First-principles data

Li16Sb2N8O (space group R-3)
functional: DFT-PBE
unit-cell volume (hexagonal axes): 800.7 Å³
number of atoms in the cell: 81

SrGe2Se3 (space group Immm)
functional: DFT (r2SCAN)
unit-cell volume (Z = 2): 305.1 Å³
volume per atom: 25.43 Å³

hcp Mn (space group P63/mmc)
functional: DFT-PBEsol
unit-cell volume: 20.63 Å³
number of atoms in the cell: 2

CuGaI4 (space group P2/m)
functional: PET-OMAD-S+D3(BJ) (machine-learned potential)
unit-cell volume: 165.4 Å³
number of formula units Z: 1
volume per atom: 27.56 Å³

Zr3N2 (space group R-3c)
functional: PET-MAD-S 1.6 (machine-learned potential)
unit-cell volume (hexagonal axes, 30 atoms): 434.4 Å³
volume per atom: 14.48 Å³

La7Ni3 (space group P63mc)
functional: DFT-PBE
unit-cell volume (20 atoms): 575.0 Å³
volume per atom: 28.75 Å³

Mn3Co3Ni2 (space group Immm)
functional: PET-OMat-S (machine-learned potential)
unit-cell volume: 184.2 Å³
number of formula units Z: 2
volume per atom: 11.51 Å³

LiAlO2 (space group R-3m)
functional: rigid-ion Morse (force field)
unit-cell volume (hexagonal axes, Z = 3): 119.4 Å³
volume per atom: 9.950 Å³

BeZn2SeTe2 (space group P3m1)
functional: hybrid DFT (HSE06)
unit-cell volume: 148.6 Å³
number of atoms in the cell: 6

Li2AlBSe4 (space group I-4)
functional: hybrid DFT (HSE06)
unit-cell volume: 326.7 Å³
number of atoms in the cell: 16

ordered MgSe0.125Te0.875 (space group R3m)
functional: DFT (r2SCAN)
unit-cell volume (hexagonal axes, 48 atoms): 1570 Å³

hcp Mg
functional: DFT (LDA)
unit-cell volume (2 atoms): 43.35 Å³
volume per atom: 21.67 Å³

PaTiO4Cl (space group C2/m)
functional: DFT (r2SCAN)
unit-cell volume: 469.3 Å³
number of formula units Z: 4

Cr2SiO4 (space group Fddd)
functional: DFT (r2SCAN)
unit-cell volume (Z = 8): 609.8 Å³

Hf2FeIr2CoGa2 (space group P-4m2)
functional: hybrid DFT (HSE06)
unit-cell volume (Z = 1): 118.5 Å³

LaOs2Si2 (space group I4/mmm)
functional: DFT (r2SCAN)
unit-cell volume: 179.6 Å³
number of formula units Z: 2
volume per atom: 17.96 Å³